{"formula": "KTl₂InBr₆", "sg": "R3̄", "xc": "r2SCAN+rVV10 shifted to the HSE06 gap", "long-wavelength refractive index": 1.94, "high-frequency relative permittivity": 3.77, "index of refraction at 589 nm": 2.01, "static electronic birefringence": 0.016, "birefringence at a wavelength of 589 nm": 0.018, "Abbe number": 20}
{"formula": "NaTl2PaTe4", "sg": "P2/m", "xc": "r2SCAN+rVV10 shifted to the HSE06 gap", "long-wavelength refractive index": 3.00, "high-frequency relative permittivity": 9.02, "index of refraction at 589 nm": 3.67, "static electronic birefringence": 0.422, "birefringence at a wavelength of 589 nm": 0.679, "direct absorption edge (α = 1 μm⁻¹) [eV]": 1.67}
{"formula": "MnAlW₂O₈", "sg": "P1̄", "xc": "r2SCAN+U shifted to the HSE06 gap", "long-wavelength refractive index": 2.45, "high-frequency relative permittivity": 5.99, "index of refraction at 589 nm": 2.66, "static electronic birefringence": 0.192, "birefringence at a wavelength of 589 nm": 0.346, "direct absorption edge (α = 1 μm⁻¹) [eV]": 1.33}
{"formula": "Ga₂SiF₆", "sg": "Fm3̄m", "xc": "r2SCAN shifted to the HSE06 gap", "long-wavelength refractive index": 1.66, "high-frequency relative permittivity": 2.75, "index of refraction at 589 nm": 1.69, "Abbe number": 29, "direct absorption edge (α = 1 μm⁻¹) [eV]": 5.46, "calculated offset of the absorption onset above the band gap [eV]": 0.00}
{"formula": "Eu2Mo3O12", "sg": "C2/c", "xc": "r2SCAN shifted to the HSE06 gap", "long-wavelength refractive index": 2.05, "high-frequency relative permittivity": 4.20, "index of refraction at 589 nm": 2.11, "static electronic birefringence": 0.059, "birefringence at a wavelength of 589 nm": 0.070, "Abbe number": 17}
{"formula": "Sr₂InF₇", "sg": "P2₁/c", "xc": "r2SCAN shifted to the HSE06 gap", "long-wavelength refractive index": 1.51, "high-frequency relative permittivity": 2.27, "index of refraction at 589 nm": 1.51, "static electronic birefringence": 0.006, "birefringence at a wavelength of 589 nm": 0.007, "Abbe number": 95}
{"formula": "KCaInCl₄", "sg": "I4mm", "xc": "r2SCAN+rVV10 shifted to the HSE06 gap", "long-wavelength refractive index": 1.75, "high-frequency relative permittivity": 3.08, "index of refraction at 589 nm": 1.80, "static electronic birefringence": 0.035, "birefringence at a wavelength of 589 nm": 0.033, "Abbe number": 23}
{"formula": "C₂₂H₁₅ClN₂", "sg": "P1̄", "xc": "r2SCAN+rVV10 shifted to the HSE06 gap", "long-wavelength refractive index": 1.89, "high-frequency relative permittivity": 3.55, "index of refraction at 589 nm": 1.97, "static electronic birefringence": 0.256, "birefringence at a wavelength of 589 nm": 0.327, "Abbe number": 12}
{"formula": "C₄H₁₀CuN₂O₄", "sg": "C2/m", "xc": "r2SCAN+rVV10 shifted to the HSE06 gap", "long-wavelength refractive index": 1.62, "high-frequency relative permittivity": 2.62, "index of refraction at 589 nm": 1.64, "static electronic birefringence": 0.137, "birefringence at a wavelength of 589 nm": 0.145, "Abbe number": 46}
{"formula": "EuEr2S4", "sg": "Pnma", "xc": "r2SCAN shifted to the HSE06 gap", "long-wavelength refractive index": 2.44, "high-frequency relative permittivity": 5.95, "index of refraction at 589 nm": 2.42, "static electronic birefringence": 0.178, "birefringence at a wavelength of 589 nm": 0.305, "direct absorption edge (α = 1 μm⁻¹) [eV]": 1.65}
{"formula": "PtSnO₄", "sg": "C2/m", "xc": "r2SCAN+rVV10 shifted to the HSE06 gap", "long-wavelength refractive index": 2.29, "high-frequency relative permittivity": 5.26, "index of refraction at 589 nm": 2.38, "static electronic birefringence": 0.425, "birefringence at a wavelength of 589 nm": 0.472, "Abbe number": 22}
{"formula": "BaMoF₇", "sg": "P2₁/c", "xc": "r2SCAN+U shifted to the HSE06 gap", "long-wavelength refractive index": 1.65, "high-frequency relative permittivity": 2.71, "index of refraction at 589 nm": 1.68, "static electronic birefringence": 0.028, "birefringence at a wavelength of 589 nm": 0.032, "direct absorption edge (α = 1 μm⁻¹) [eV]": 2.96}
{"formula": "Ca₄P₂Te", "sg": "Fd3̄m", "xc": "r2SCAN+rVV10 shifted to the HSE06 gap", "long-wavelength refractive index": 2.29, "high-frequency relative permittivity": 5.23, "index of refraction at 589 nm": 2.50, "direct absorption edge (α = 1 μm⁻¹) [eV]": 2.91, "calculated offset of the absorption onset above the band gap [eV]": 0.63, "direct absorption edge (α = 10 μm⁻¹) [eV]": 3.16}
{"formula": "α-VO(TeO3)", "sg": "P21/c", "xc": "r2SCAN+U shifted to the HSE06 gap", "long-wavelength refractive index": 2.24, "high-frequency relative permittivity": 5.00, "index of refraction at 589 nm": 2.34, "static electronic birefringence": 0.119, "birefringence at a wavelength of 589 nm": 0.145, "direct absorption edge (α = 1 μm⁻¹) [eV]": 2.79}
{"formula": "TlSb(SO₄)₂", "sg": "P3̄", "xc": "r2SCAN shifted to the HSE06 gap", "long-wavelength refractive index": 1.83, "high-frequency relative permittivity": 3.35, "index of refraction at 589 nm": 1.87, "static electronic birefringence": 0.031, "birefringence at a wavelength of 589 nm": 0.030, "Abbe number": 30}
{"formula": "BaSrF₄", "sg": "R3̄m", "xc": "r2SCAN shifted to the HSE06 gap", "long-wavelength refractive index": 1.48, "high-frequency relative permittivity": 2.20, "index of refraction at 589 nm": 1.49, "static electronic birefringence": 0.002, "birefringence at a wavelength of 589 nm": 0.002, "Abbe number": 97}
{"formula": "C₁₄H₂₂N₂NiO₄S₄", "sg": "P1̄", "xc": "r2SCAN+rVV10 shifted to the HSE06 gap", "long-wavelength refractive index": 1.84, "high-frequency relative permittivity": 3.40, "index of refraction at 589 nm": 1.95, "static electronic birefringence": 0.494, "birefringence at a wavelength of 589 nm": 0.685, "direct absorption edge (α = 1 μm⁻¹) [eV]": 2.79}
{"formula": "Tl₂PuGeSe₄", "sg": "P2/m", "xc": "r2SCAN+rVV10 shifted to the HSE06 gap", "long-wavelength refractive index": 3.92, "high-frequency relative permittivity": 15.4, "index of refraction at 589 nm": 3.83, "static electronic birefringence": 0.429, "birefringence at a wavelength of 589 nm": 0.521, "direct absorption edge (α = 1 μm⁻¹) [eV]": 0.46}
{"formula": "KCeGeSe₄", "sg": "P2₁", "xc": "r2SCAN+rVV10 shifted to the HSE06 gap", "long-wavelength refractive index": 2.26, "high-frequency relative permittivity": 5.09, "index of refraction at 589 nm": 2.36, "static electronic birefringence": 0.107, "birefringence at a wavelength of 589 nm": 0.139, "direct absorption edge (α = 1 μm⁻¹) [eV]": 2.58}
{"formula": "Cs₂PbCdF₆", "sg": "Fm3̄m", "xc": "r2SCAN shifted to the HSE06 gap+SOC", "long-wavelength refractive index": 1.64, "high-frequency relative permittivity": 2.70, "index of refraction at 589 nm": 1.67, "Abbe number": 38, "direct absorption edge (α = 1 μm⁻¹) [eV]": 5.61, "calculated offset of the absorption onset above the band gap [eV]": 0.68}
{"formula": "Cs2MnS2", "sg": "Ibam", "xc": "r2SCAN+rVV10 shifted to the HSE06 gap", "long-wavelength refractive index": 1.99, "high-frequency relative permittivity": 3.98, "index of refraction at 589 nm": 2.07, "static electronic birefringence": 0.107, "birefringence at a wavelength of 589 nm": 0.131, "Abbe number": 18}
{"formula": "CuIn₃P₂S₂", "sg": "P4̄m2", "xc": "r2SCAN shifted to the HSE06 gap", "long-wavelength refractive index": 2.88, "high-frequency relative permittivity": 8.29, "index of refraction at 589 nm": 3.11, "static electronic birefringence": 0.080, "birefringence at a wavelength of 589 nm": 0.014, "direct absorption edge (α = 1 μm⁻¹) [eV]": 1.06}
{"formula": "InSCl", "sg": "P2₁/c", "xc": "r2SCAN+rVV10 shifted to the HSE06 gap", "long-wavelength refractive index": 2.17, "high-frequency relative permittivity": 4.70, "index of refraction at 589 nm": 2.25, "static electronic birefringence": 0.115, "birefringence at a wavelength of 589 nm": 0.125, "Abbe number": 20}
{"formula": "LaH2I", "sg": "P-3m1", "xc": "r2SCAN+rVV10 shifted to the HSE06 gap", "long-wavelength refractive index": 2.29, "high-frequency relative permittivity": 5.25, "index of refraction at 589 nm": 2.41, "static electronic birefringence": 0.029, "birefringence at a wavelength of 589 nm": 0.044, "Abbe number": 14}
{"formula": "Li2PrCoH8", "sg": "P-3m1", "xc": "r2SCAN shifted to the HSE06 gap", "long-wavelength refractive index": 2.27, "high-frequency relative permittivity": 5.16, "index of refraction at 589 nm": 2.43, "static electronic birefringence": 0.047, "birefringence at a wavelength of 589 nm": 0.016, "direct absorption edge (α = 1 μm⁻¹) [eV]": 2.92}
{"formula": "ZrSeSBr₂", "sg": "P1̄", "xc": "r2SCAN+rVV10 shifted to the HSE06 gap", "long-wavelength refractive index": 2.36, "high-frequency relative permittivity": 5.58, "index of refraction at 589 nm": 2.55, "static electronic birefringence": 0.071, "birefringence at a wavelength of 589 nm": 0.097, "direct absorption edge (α = 1 μm⁻¹) [eV]": 2.31}
{"formula": "RbK₄I₅", "sg": "I4/mmm", "xc": "r2SCAN shifted to the HSE06 gap+SOC", "long-wavelength refractive index": 1.72, "high-frequency relative permittivity": 2.95, "index of refraction at 589 nm": 1.76, "static electronic birefringence": 0.000, "birefringence at a wavelength of 589 nm": 0.000, "Abbe number": 26}
{"formula": "Na₂InCrF₈", "sg": "Cmmm", "xc": "r2SCAN+U shifted to the HSE06 gap", "long-wavelength refractive index": 1.44, "high-frequency relative permittivity": 2.08, "index of refraction at 589 nm": 1.45, "static electronic birefringence": 0.051, "birefringence at a wavelength of 589 nm": 0.054, "Abbe number": 73}
{"formula": "Li₄InRh₃O₈", "sg": "R3̄m", "xc": "r2SCAN shifted to the HSE06 gap", "long-wavelength refractive index": 2.25, "high-frequency relative permittivity": 5.07, "index of refraction at 589 nm": 2.34, "static electronic birefringence": 0.200, "birefringence at a wavelength of 589 nm": 0.229, "Abbe number": 18}
{"formula": "CrPSe", "sg": "P2₁3", "xc": "r2SCAN shifted to the HSE06 gap", "long-wavelength refractive index": 3.54, "high-frequency relative permittivity": 12.5, "index of refraction at 589 nm": 4.54, "direct absorption edge (α = 1 μm⁻¹) [eV]": 2.10, "calculated offset of the absorption onset above the band gap [eV]": 0.26, "direct absorption edge (α = 10 μm⁻¹) [eV]": 2.31}
{"formula": "orthorhombic plumbous bromide", "xc": "r2SCAN+rVV10 shifted to the HSE06 gap", "long-wavelength refractive index": 2.35, "high-frequency relative permittivity": 5.53, "index of refraction at 589 nm": 2.47, "static electronic birefringence": 0.045, "birefringence at a wavelength of 589 nm": 0.051, "Abbe number": 15, "measured": "refractive index = 2.53 (white light)"}
{"formula": "Sr₃CrTi₂O₉", "sg": "C2/m", "xc": "r2SCAN+U shifted to the HSE06 gap", "long-wavelength refractive index": 2.26, "high-frequency relative permittivity": 5.10, "index of refraction at 589 nm": 2.38, "static electronic birefringence": 0.113, "birefringence at a wavelength of 589 nm": 0.195, "direct absorption edge (α = 1 μm⁻¹) [eV]": 2.58}